Simulation summary

| formula | theory | field gradient Vzz (Sr) [×10²¹ V/m²] | field gradient's asymmetry (Sr) | quadrupole coupling size (Sr) [MHz] | highest NQR line (Sr) [MHz] | field gradient Vzz (Mn) [×10²¹ V/m²] | field gradient's asymmetry (Mn) |
|---|---|---|---|---|---|---|---|
| double perovskite Sr2MnUO6 | r2SCAN+U | -4.69 | 0.33 | 34.6 | 5.71 | -0.51 | 0.76 |